formula & space group & functional & barrier to sliding [meV/Å²] & barrier to sliding, at the harder gap if there are two [meV/Å²] \\
\hline
monoclinic MgPTe3 & C2/m & r2SCAN+rVV10 & 1.95 & 1.95 \\